When Ca3CoRhO6 [P-1] is calculated with r2SCAN+U, the average Bader charge of Ca is 1.59 e, the average Bader charge of Co is 1.34 e, the average Bader charge of Rh is 1.48 e and the average Bader charge of O is -1.26 e.
When electron carriers in P-copper tungsten sulfide is calculated with HSE06 with spin–orbit coupling, the thermoelectric power at 300 K and a carrier density of 1e+18 cm⁻³ is -570 uV/K, the thermoelectric power at 300 K and a carrier density of 1e+19 cm⁻³ is -372 uV/K, the thermoelectric power at 300 K and a carrier density of 1e+20 cm⁻³ is -183 uV/K and the thermoelectric power at 300 K and a carrier density of 1e+21 cm⁻³ is -59 uV/K.
We ran r2SCAN+rVV10 with dielectric-dependent hybrid r2SCAN band edges on I-42d AgInS2(103) grown on I-42d AgGaSe2(103), lattice match 4 (remark: not checked against measurements) and found that its band offset VBM(film) − VBM(substrate) is -0.36 eV and its band offset CBM(film) − CBM(substrate) is -0.21 eV.
When Cu substituting for Zn in MgCdZn2S4 [I-42m, No. 121] (1 in 8) is calculated with HISS, the calculated largest energy gap near the Fermi level is 2.906 eV, the calculated energy of the lowest unoccupied state relative to the highest occupied state is 0.000 eV, the cell spin magnetic moment is 1 Bohr magnetons and the maximum site-projected spin moment is 0.343 Bohr magnetons.
We ran r2SCAN on Sc6Sn2B [Fm-3m, No. 225] and found that its partial DOS of Sc 3d states at EF per eV and Sc atom is 0.78, its partial DOS of Sn 5s states at EF per eV and Sn atom is 0.004, its partial DOS of Sn 5p states at EF per eV and Sn atom is 0.11 and its partial DOS of B 2p states at EF per eV and B atom is 0.068.
We ran r2SCAN+rVV10 on KBaGaC6 [P-3m1] and found that its cell volume per atom is 17.4 A^3/atom.
When Ta3Ir5 [Cmmm, No. 65] is calculated with r2SCAN, the elastic constant C11 is 524 GPa, the elastic constant C12 is 213 GPa, the elastic constant C13 is 244 GPa, the elastic constant C22 is 438 GPa, the elastic constant C23 is 242 GPa and the elastic constant C33 is 441 GPa.
We ran HSE06 on TlNpH2F8 [P-1, No. 2] and found that its calculated energy gap is 3.33 eV.
We ran r2SCAN shifted to the HSE06 gap with spin–orbit coupling on XeF3 [P2_1/c, No. 14] and found that its refractive index n along [010] at λ = 589 nm is 1.69, its refractive index at 589 nm at 42° to the c axis is 1.76 and its index of refraction at 589 nm along a principal axis tilted 45° from a is 1.85.
We ran r2SCAN on VNiPt [Pmmm, No. 47] and found that its shear modulus is 102 GPa, its Young's modulus (Y) is 268 GPa, its Poisson's ratio is 0.31, its crystal density is 13.1 g/cm³ and its bulk modulus (K) is 236 GPa.
We ran PET-OMAD-S (machine-learned potential) on SrPdAg4 [P-6m2, No. 187] (-3% biaxial strain in the (10-10) plane) and found that its lowest zone-center optical phonon frequency (negative if imaginary) is 49.63 1/cm.
We ran r2SCAN+U on Li2FeSi4O10 [P-1, No. 2] and found that its ΔEf is -2.77 eV/atom.
When a (1 0 1) slab of Cu2Sb-type manganese aluminum germanide [P4/nmm, No. 129] (Al-terminated, with Mn beneath) is calculated with r2SCAN, the surface energy σ is 1.52 J m-2.
When La4GeAsTe2 [P2/m, No. 10] is calculated with PET-MAD-S 1.6 (machine-learned potential), the cell volume per atom is 32.4 A^3/atom.
When cerussite (PbCO3) [Pnma] is calculated with r2SCAN, the rms displacement of O along the a axis at 298 K is 0.146 angstrom, the r.m.s. amplitude of vibration of oxygen parallel to the b axis at 298 K is 0.128 angstrom and the rms vibrational amplitude of oxygen in the c direction at 298 K is 0.132 angstrom.
We ran r2SCAN with HSE06 band edges on O vacancy in MgGa2O4 [P4122] (site 8d at 0.01 0.26 0.75, in the growth that favours it most) (remark: further charges may be stable) and found that its formation energy (EF = Eg/2) is 0.86 eV.